DFT results

Task: estimate the r2SCAN+rVV10 result for a chemically disordered alloy of InP$_{1-x}$Sb$_x$ (x = 0.756) in F-43m, No. 216.
Answer: ΔH$_{mix}$ 25.5 meV per atom, regular-solution coefficient of the mixing energy 0.276 eV per shared site, ρ 5.53 g/cm³ and relative volume deviation from Vegard's law -0.3 %

Q: What does r2SCAN give for a chemically disordered alloy of Ta$_x$Ni$_{1-x}$B (x = 0.5) in Cmcm, No. 63?
A: The ΔH$_{mix}$ is 178.9 meV per atom, the regular-solution coefficient of the mixing energy is 1.432 eV per shared site, the ρ is 10.94 g/cm³ and the relative volume deviation from Vegard's law is 4.6 %.